1. intermetallic MoGa (R-3m): PBEsol+DMFT γ 3.212 mJ/(mol K²)
2. silver niobium telluride AgNb<sub>2</sub>Te<sub>4</sub> (Pm): r2SCAN+rVV10 energy above the convex hull 21 meV/atom, cohesion energy 4.27 eV/atom, total DOS at the Fermi energy 0.43 per eV per atom, band-structure Sommerfeld coefficient γ<sub>band</sub> 7.14 mJ/(mol K²), density 7.37 g/cm³, spin-orbit-corrected formation energy per atom -0.443 eV/atom
3. KMgAs (P4/nmm): r2SCAN+rVV10 C<sub>V</sub>,m at 50 K 23.1 J/(mol K), C<sub>V</sub>,m at 100 K 48.6 J/(mol K), C<sub>V</sub>,m at 200 K 66.0 J/(mol K), C<sub>V</sub>,m at 298 K 70.5 J/(mol K), C<sub>V</sub>,m at 600 K 73.8 J/(mol K), C<sub>V</sub>,m at 1000 K 74.4 J/(mol K)
4. cesium lithium manganese oxide Cs<sub>2</sub>LiMnO<sub>4</sub> (Cmc2<sub>1</sub>): r2SCAN+U vibrational contribution to the entropy at 50 K 37.6 J/(mol K), vibrational contribution to the entropy at 100 K 89.6 J/(mol K), vibrational contribution to the entropy at 200 K 168.8 J/(mol K), vibrational contribution to the entropy at 298 K 228.0 J/(mol K), vibrational contribution to the entropy at 600 K 350.4 J/(mol K), vibrational contribution to the entropy at 1000 K 448.0 J/(mol K)
5. intermetallic Pd<sub>2</sub>Cu<sub>8</sub>Zn (P-1): r²SCAN energy above the convex hull 54 meV/atom, cohesion energy 3.81 eV/atom, total DOS at the Fermi energy 0.30 per eV per atom, band-structure Sommerfeld coefficient γ<sub>band</sub> 7.8 mJ/(mol K²), density 9.66 g/cm³
6. MgRhF6 (P312): r²SCAN C<sub>V</sub>,m at 50 K 23.2 J/(mol K), C<sub>V</sub>,m at 100 K 70.4 J/(mol K), C<sub>V</sub>,m at 200 K 133.6 J/(mol K), C<sub>V</sub>,m at 298 K 162.4 J/(mol K), C<sub>V</sub>,m at 600 K 188.8 J/(mol K), C<sub>V</sub>,m at 1000 K 195.2 J/(mol K)
7. intermetallic Gd<sub>2</sub>PdPt<sub>3</sub>Sn<sub>2</sub> (P3m1): r²SCAN energy above the convex hull 0.0 meV/atom, cohesion energy 5.46 eV/atom, total DOS at the Fermi energy 0.46 per eV per atom, band-structure Sommerfeld coefficient γ<sub>band</sub> 8.56 mJ/(mol K²), density 12.6 g/cm³, spin-orbit-corrected formation energy per atom -0.978 eV/atom
8. CaLaPTe (R3m): GGA-PBEsol lowest optical phonon frequency at Γ (imaginary shown as negative) 95.93 cm-1, coefficient of linear expansion at room temperature averaged over the three principal axes 11.64 ×10⁻⁶ K⁻¹, average Grüneisen parameter at room temperature 1.396, heat capacity C<sub>p</sub> at room temperature 96.48 J/(mol K), S(298.15 K) 146.40 J/(mol K)
9. intermetallic Pd<sub>2</sub>Ni (I4/mmm): PBEsol+DMFT γ 32.16 mJ/(mol K²)
10. intermetallic PdCu<sub>5</sub>Zn<sub>2</sub> (Pbam): r²SCAN energy above the convex hull 26 meV/atom, cohesion energy 3.48 eV/atom, total DOS at the Fermi energy 0.31 per eV per atom, band-structure Sommerfeld coefficient γ<sub>band</sub> 5.76 mJ/(mol K²), density 9.32 g/cm³
11. intermetallic MoZnAl<sub>2</sub> (I4/mmm): PBEsol+DMFT γ 0.876 mJ/(mol K²)
12. intermetallic Hf<sub>3</sub>Zr<sub>3</sub>FeSn<sub>2</sub> (P-62m): r²SCAN energy above the convex hull 92 meV/atom, cohesion energy 5.58 eV/atom, total DOS at the Fermi energy 0.82 per eV per atom, band-structure Sommerfeld coefficient γ<sub>band</sub> 17.37 mJ/(mol K²), density 9.64 g/cm³, spin-orbit-corrected formation energy per atom -0.317 eV/atom
13. monoclinic Na<sub>3</sub>VF<sub>6</sub>: r2SCAN+U vibrational contribution to the entropy at 50 K 19 J/(mol K), vibrational contribution to the entropy at 100 K 71 J/(mol K), vibrational contribution to the entropy at 200 K 176 J/(mol K), vibrational contribution to the entropy at 298 K 257 J/(mol K), vibrational contribution to the entropy at 600 K 418 J/(mol K), vibrational contribution to the entropy at 1000 K 542 J/(mol K)
14. intermetallic TaW<sub>6</sub>Ti (P4/mmm): PBEsol+DMFT γ 9.720 mJ/(mol K²)
15. yttrium bismuth ruthenium oxide YBi<sub>3</sub>Ru<sub>4</sub>O<sub>14</sub> (R-3m): r²SCAN energy above the convex hull 8 meV/atom, cohesion energy 4.98 eV/atom, total DOS at the Fermi energy 0.26 per eV per atom, band-structure Sommerfeld coefficient γ<sub>band</sub> 13.4 mJ/(mol K²), density 8.20 g/cm³, spin-orbit-corrected formation energy per atom -1.469 eV/atom
16. calcium nickel copper germanide Ca<sub>2</sub>NiCu<sub>3</sub>Ge<sub>4</sub> (P-4m2): r²SCAN energy above the convex hull 53 meV/atom, cohesion energy 4.00 eV/atom, total DOS at the Fermi energy 0.46 per eV per atom, band-structure Sommerfeld coefficient γ<sub>band</sub> 10.8 mJ/(mol K²), density 6.05 g/cm³
17. AgMn2Se4 (Fd-3m): r²SCAN energy above the convex hull 0.0 meV/atom, cohesion energy 3.37 eV/atom, total DOS at the Fermi energy 0.38 per eV per atom, band-structure Sommerfeld coefficient γ<sub>band</sub> 6.30 mJ/(mol K²), density 5.70 g/cm³
18. Y<sub>4</sub>GeBiSe<sub>2</sub> (P2/m): r2SCAN+rVV10 energy above the convex hull 58 meV/atom, cohesion energy 5.28 eV/atom, total DOS at the Fermi energy 0.25 per eV per atom, band-structure Sommerfeld coefficient γ<sub>band</sub> 4.64 mJ/(mol K²), density 6.32 g/cm³, spin-orbit-corrected formation energy per atom -1.605 eV/atom
19. MgS (P63mc), started as P63mc: r²SCAN S(298.15 K) 50.02 J/(mol K) [lab value: MgS (niningerite, Fm-3m): standard entropy = 50.3 J/(mol K) (298.15 K)]
20. La<sub>3</sub>AgSiS<sub>7</sub> (P6<sub>3</sub>): r²SCAN vibrational contribution to the entropy at 50 K 40 J/(mol K), vibrational contribution to the entropy at 100 K 124 J/(mol K), vibrational contribution to the entropy at 200 K 269 J/(mol K), vibrational contribution to the entropy at 298 K 372 J/(mol K), vibrational contribution to the entropy at 600 K 570 J/(mol K), vibrational contribution to the entropy at 1000 K 720 J/(mol K)
21. SnWO4 (P21/c): r²SCAN vibrational contribution to the entropy at 50 K 17.4 J/(mol K), vibrational contribution to the entropy at 100 K 46.8 J/(mol K), vibrational contribution to the entropy at 200 K 100.2 J/(mol K), vibrational contribution to the entropy at 298 K 142.2 J/(mol K), vibrational contribution to the entropy at 600 K 232.2 J/(mol K), vibrational contribution to the entropy at 1000 K 304.8 J/(mol K) [lab value: SnWO4 (phase not stated): standard entropy = 151 J/(mol K) (298 K)]
22. non-crystalline AlZrMgO<sub>x</sub> (Al:Zr:Mg = 60:26:14): r2SCAN+rVV10 (remark: a learned potential made the glass) vibrational entropy at 300 K 1.82 k_B per atom, zero-point energy 82.4 meV/atom
23. hafnium titanium nitride HfTi<sub>7</sub>N<sub>8</sub> (Fm-3m): r²SCAN energy above the convex hull 19 meV/atom, cohesion energy 6.76 eV/atom, total DOS at the Fermi energy 0.43 per eV per atom, band-structure Sommerfeld coefficient γ<sub>band</sub> 16.2 mJ/(mol K²), density 6.64 g/cm³, spin-orbit-corrected formation energy per atom -1.920 eV/atom
24. Pd (Fm-3m): PBEsol+DMFT γ 6.850 mJ/(mol K²) [lab value: Sommerfeld coefficient = 9.42 mJ/(mol K²) (low-temperature calorimetry)]
25. barium calcium platinum arsenide BaCaPtAs<sub>2</sub> (Cmc2<sub>1</sub>): PET-MAD, harmonic, on a structure that the potential relaxed and DFT didn't first phononic band gap edge ratio from a machine-learned interatomic potential (upper/lower, 1 when there is no gap) 1, MLIP zero-point energy E<sub>ZPE</sub> 23.4 meV/atom, vibrational entropy at 298 K by a learned potential 202.0 J/(mol K)
26. PbThMo<sub>10</sub>Re<sub>2</sub>Se<sub>6</sub>S<sub>10</sub> (P-1), element: Th: r2SCAN, harmonic, at constant volume r2SCAN harmonic phonon heat capacity at 298 K 669 J/(mol K)
27. iron nickel silicide Fe<sub>3</sub>NiSi<sub>4</sub> (R3): r²SCAN energy above the convex hull 0.0 meV/atom, cohesion energy 5.01 eV/atom, total DOS at the Fermi energy 0.18 per eV per atom, band-structure Sommerfeld coefficient γ<sub>band</sub> 3.52 mJ/(mol K²), density 6.50 g/cm³
28. intermetallic Cr<sub>3</sub>NiIr<sub>4</sub> (I4/mmm): r²SCAN energy above the convex hull 26 meV/atom, cohesion energy 5.64 eV/atom, total DOS at the Fermi energy 1.00 per eV per atom, band-structure Sommerfeld coefficient γ<sub>band</sub> 18.88 mJ/(mol K²), density 15.41 g/cm³, spin-orbit-corrected formation energy per atom -0.198 eV/atom
29. Ca2RhO4 (I4/mmm): PBEsol+DMFT γ 15.127 mJ/(mol K²)
30. AgSeF<sub>6</sub> (Fm-3m): r²SCAN energy above the convex hull 74 meV/atom, cohesion energy 2.89 eV/atom, total DOS at the Fermi energy 0.16 per eV per atom, band-structure Sommerfeld coefficient γ<sub>band</sub> 2.96 mJ/(mol K²), density 3.51 g/cm³
31. intermetallic Mg<sub>3</sub>Pd (Pnma): r²SCAN energy above the convex hull 16 meV/atom, cohesion energy 2.71 eV/atom, total DOS at the Fermi energy 0.40 per eV per atom, band-structure Sommerfeld coefficient γ<sub>band</sub> 3.76 mJ/(mol K²), density 3.75 g/cm³
32. yttrium indium oxide Y<sub>3</sub>InO<sub>6</sub> (R-3): r2SCAN, harmonic r2SCAN phonon entropy S<sub>ph</sub>(298 K) 202 J/(mol K), largest vibrational wavenumber at the Brillouin-zone centre (r2SCAN, LO shift omitted) 614 cm-1, max. imag. phonon freq. (r2SCAN, listed as negative, 0 if none) 0 cm-1, lowest Γ-point optical phonon frequency (r2SCAN, negative if imaginary) 98 cm-1, average phonon frequency (r2SCAN) 319 cm-1, zero-point energy (ZPE) calculated with r2SCAN 59.4 meV/atom